CsCu2Al3O6 [P21/m, no. 11] by r2SCAN => density 4.32 g/cc, decomposition energy (negative if stable) 83 meV/atom, cohesive energy Ec 5.39 eV/atom, DOS(EF) 0.20 per eV per atom
Ga2NP [P3m1, no. 156] by r2SCAN => density 4.920 g/cc, mean nearest-neighbour (NN) spacing 2.081 Å, length of lattice vector a 3.524 Å, c-axis length 11.58 Å, mean bond length between the P site and its 4 nearest neighbours 2.272 Å
GaH2P3O10·2H2O [P2/c, no. 13] by r²SCAN+rVV10 => density 2.69 g/cc
amorphous La65Si35 oxide by r²SCAN+rVV10 (remark: a learned potential made the glass) => density 5.146 g/cc, Young modulus 78.467 GPa, average cation coordination 5.977, mean bond length 2.294 Å, ΔE_form -3.525 eV/atom
NH4CrCl3 [Cc, no. 9] by r²SCAN+rVV10 => density 2.31 g/cc, decomposition energy (negative if stable) 1 meV/atom, cohesive energy Ec 3.38 eV/atom
Ti6FeGa2 [P-62m, no. 189] by r2SCAN => density 5.634 g/cc, mean nearest-neighbour (NN) spacing 2.579 Å, length of lattice vector a 7.326 Å, c-axis length 3.060 Å, mean bond length between the Fe site and its 6 nearest neighbours 2.393 Å
RbPrO2 [R-3m, no. 166] by r2SCAN => density 5.56 g/cc, decomposition energy (negative if stable) -106 meV/atom
TiWO5 [P4/n, no. 85] by r²SCAN+U => density 5.50 g/cc
MnGeTe3 [R-3, no. 148] by r²SCAN+rVV10 => density 5.97 g/cc, decomposition energy (negative if stable) 7 meV/atom, cohesive energy Ec 3.27 eV/atom, DOS(EF) 0.36 per eV per atom
FeVO3 [Pna21, no. 33] by r2SCAN => density 4.90 g/cc, decomposition energy (negative if stable) 28 meV/atom, cohesive energy Ec 5.73 eV/atom
MoS4 [Pm, no. 6] by r²SCAN+rVV10 => density 3.17 g/cc, decomposition energy (negative if stable) 26 meV/atom, cohesive energy Ec 4.23 eV/atom
glassy Co–Hf (90 at.% Co and 10 at.% Hf) by r2SCAN (remark: a learned potential made the glass; some cells are partly ordered) => density 9.92 g/cc
Sb–Se glass (20 at.% Sb and 80 at.% Se) by a learned potential (remark: the network and its density may be an artifact of the potential) => density 4.753 g/cc, number density 32.698 atoms/nm³
TaW2Au [P4/nmm, no. 129] by r2SCAN => density 18.61 g/cc, decomposition energy (negative if stable) 72 meV/atom, cohesive energy Ec 6.86 eV/atom, DOS(EF) 0.65 per eV per atom
BiGa2Te4 [P4/nnc, no. 126] by r²SCAN+rVV10 => density 6.19 g/cc, decomposition energy (negative if stable) -4 meV/atom, cohesive energy Ec 3.02 eV/atom
Ga3AlN4 [P-43m, no. 215] by r2SCAN => density 5.45 g/cc, decomposition energy (negative if stable) 12 meV/atom, cohesive energy Ec 4.79 eV/atom
amorphous Ti92Nb8 oxide by r²SCAN+rVV10 (remark: a learned potential made the glass) => density 4.037 g/cc, Young modulus 112 GPa, average cation coordination 5.64, mean bond length 1.941 Å, ΔE_form -3.25 eV/atom
amorphous Ni62N23Mo15 by r2SCAN (remark: a learned potential made the glass) => density 8.31 g/cc
GdAsO3 [P63/mmc] by r2SCAN => density 6.56 g/cc, decomposition energy (negative if stable) 378 meV/atom, cohesive energy Ec 5.30 eV/atom
In0.9Sn0.1O1.55 glass by r²SCAN+rVV10 (remark: a learned potential made the glass) => density 6.86 g/cc
Sc0.5Ta0.5O2 glass by r²SCAN+rVV10 (remark: a learned potential made the glass) => density 6.59 g/cc
Mg2CON2 [C2/c, no. 15] by r²SCAN+rVV10 => density 2.55 g/cc, decomposition energy (negative if stable) 324 meV/atom, cohesive energy Ec 5.18 eV/atom
Ag11GaMoAs3Se16 [Pm, no. 6] by r²SCAN+rVV10 => density 5.87 g/cc, decomposition energy (negative if stable) 92 meV/atom, cohesive energy Ec 3.14 eV/atom, DOS(EF) 0.24 per eV per atom
WAs2O7 [C2, no. 5] by r²SCAN+U => density 5.05 g/cc, decomposition energy (negative if stable) 71 meV/atom
Ni3SiO5 [P-1] by r²SCAN+U => density 5.60 g/cc, decomposition energy (negative if stable) 64 meV/atom
In2AlN3 [Cmc21, no. 36] by r2SCAN => density 6.08 g/cc, decomposition energy (negative if stable) 12 meV/atom, cohesive energy Ec 4.39 eV/atom
Ni2Pd2Si [Cmmm, no. 65], m/n superlattice, m = 1, n = 1 by r2SCAN => density 8.916 g/cc, mean nearest-neighbour (NN) spacing 2.337 Å, length of lattice vector a 3.540 Å, cell parameter along the b axis 9.652 Å, c-axis length 3.906 Å, Pd–neighbour distance averaged over the 2 closest atoms 2.399 Å
La8Sn2Si [C2/m, no. 12] by r2SCAN => density 6.46 g/cc
glassy Fe0.49Co0.27B0.24 by r2SCAN (remark: a learned potential made the glass) => density 7.61 g/cc
6H-SrMnO3 by r²SCAN+U => density 5.56 g/cc
NbW9 [P4/mmm] by r2SCAN => density 18.03 g/cc, decomposition energy (negative if stable) 11 meV/atom, cohesive energy Ec 7.83 eV/atom, DOS(EF) 0.40 per eV per atom
RuAl6 [Cmcm, no. 63] by r2SCAN => density 4.02 g/cc